DFT results

LDA run on ordered ZnS0.75Se0.25 (No. 6) finished: volume of the conventional unit cell (8 atoms) = 154.5 Å³, volume per atom = 19.31 Å³
r2SCAN+U run on Ni3OsO6 (No. 146) finished: volume of the unit cell (hexagonal axes, 30 atoms) = 303.6 Å³
rVV10+SOC run on LaRuIrAs2 (No. 119) finished: cell volume V (Z = 2) = 201.8 Å³, volume per atom = 20.18 Å³
PBE run on KLiTa2O6 (No. 155) finished: cell volume V (hexagonal axes, 30 atoms) = 371.9 Å³
rVV10 run on HfSSe (No. 156) finished: volume of the unit cell (Z = 3) = 217.9 Å³
CHGNet 0.3.0 (machine-learned potential) run on 4H-Cu (P63/mmc) finished: volume of the conventional unit cell = 47.31 Å³, number of atoms in the cell = 4
PET-OMAD-S (machine-learned potential) run on Mg4TaNbN6 (No. 5) finished: unit cell volume (24 atoms) = 293.1 Å³
r²SCAN run on AgAu9In2 (No. 123) finished: unit cell volume (12 atoms) = 216.8 Å³, volume per atom = 18.07 Å³
r²SCAN run on Li2BeH4 (I-42d) finished: cell volume (Z = 4) = 240.8 Å³, volume per atom = 8.600 Å³
r²SCAN run on GaAlPAs (No. 160) finished: unit cell volume (hexagonal axes, 12 atoms) = 258.8 Å³
PET-MAD-S 1.6 (machine-learned potential) run on Nb2MoRu (No. 123) finished: volume of the conventional unit cell = 65.35 Å³, number of formula units Z = 1
PBE run on vacancy-ordered double perovskite cesium tin(IV) iodide finished: volume of the unit cell (36 atoms) = 1747 Å³
r²SCAN run on tetragonal zirconium oxysulfide finished: unit-cell volume = 82.68 Å³, number of formula units Z = 2
PET-OMAD-S (machine-learned potential) run on discandium carbide (No. 164) finished: unit cell volume (Z = 1) = 52.65 Å³
PBEsol+D3(BJ) run on CuGa2AsS2 (No. 119) finished: unit cell volume = 233.9 Å³, number of formula units Z = 2
r²SCAN run on SrLa4Al5 (No. 123) finished: unit-cell volume = 283.4 Å³, number of atoms in the cell = 10, volume per atom = 28.34 Å³
r2SCAN-L run on SrAsH (R3m) finished: unit cell volume (hexagonal axes) = 199.4 Å³, number of atoms in the cell = 9
HSE06 run on BaCdSiSe4 (Ama2) finished: cell volume V (28 atoms) = 841.4 Å³
PBE run on TaNbS5 (No. 63) finished: unit cell volume = 965.0 Å³, number of formula units Z = 4
r2SCAN+D4 run on (PH3S)(PH3Se) (No. 4) finished: unit cell volume (20 atoms) = 305.0 Å³
PET-MAD-S 1.6 (machine-learned potential) run on LuPdGe (No. 186) finished: unit cell volume = 111.4 Å³, number of formula units Z = 2, volume per atom = 18.57 Å³
PBE run on BaSrNb2O6 (No. 123) finished: cell volume V = 137.3 Å³, number of formula units Z = 1
r²SCAN run on A15 Cr3Ru (No. 223) finished: cell volume = 96.85 Å³, number of atoms in the cell = 8, volume per atom = 12.11 Å³
PBE run on Ag3Cu2NiSn2 (No. 38) finished: conventional cell volume (Z = 2) = 276.3 Å³
HSE06 run on Ti2Co (No. 139) finished: conventional cell volume (Z = 2) = 88.74 Å³
PET-OMAD-S (machine-learned potential) run on ordered Ge0.4Si0.6 (No. 166) finished: unit cell volume (hexagonal axes) = 631.1 Å³, number of atoms in the cell = 30
revPBE+D3(BJ) run on BeHgS2 (No. 115) finished: conventional cell volume = 75.52 Å³, number of formula units Z = 1
rSCAN run on TiTaWAl (F-43m) finished: volume of the conventional unit cell = 261.6 Å³, number of formula units Z = 4
PET-OMat-S (machine-learned potential) run on ilmenite-type lithium niobate finished: cell volume V (hexagonal axes) = 348.5 Å³, number of atoms in the cell = 30, volume per atom = 11.62 Å³
HISS run on HfZrRuZn (No. 139) finished: volume of the unit cell (16 atoms) = 280.7 Å³
vdW-DF-C09 run on AuBiS2 (No. 38) finished: conventional cell volume (8 atoms) = 173.2 Å³
LDA run on Co2MgSi (No. 71) finished: cell volume V (Z = 2) = 87.31 Å³